Simulation summary

With r2SCAN, we obtain for KCo$_{2}$Te$_{2}$(111) (space group #63) a VBM depth below vacuum of 4.23 eV.
Calculations on Ba2MgIn3 (space group Fmmm) with r2SCAN yield an ε$_{2}$ at 0.5 eV excluding the intraband (Drude) term of 67, an ε$_{2}$ at 0.75 eV excluding the intraband (Drude) term of 30, an ε$_{2}$ at 1 eV excluding the intraband (Drude) term of 25, an ε$_{2}$ at 1.25 eV excluding the intraband (Drude) term of 26, an ε$_{2}$ at 1.5 eV excluding the intraband (Drude) term of 26 and an ε$_{2}$ at 2 eV excluding the intraband (Drude) term of 12.
Calculations on Ti$_{4}$GaC$_{3}$ MAX phase with r2SCAN yield a bulk modulus B$_{0}$ of 187 GPa.
With r2SCAN, we obtain for Ir$_{2}$ZrIn (space group #47) an EFG tensor eigenvalue V$_{zz}$ for Zr of -4.73 ×10²¹ V/m², an EFG asymmetry parameter η at the Zr site of 0.24, a Zr quadrupolar coupling magnitude of 20.1 MHz, a frequency of the uppermost Zr NQR line of 5.97 MHz and an EFG asymmetry parameter η at the In site of 1.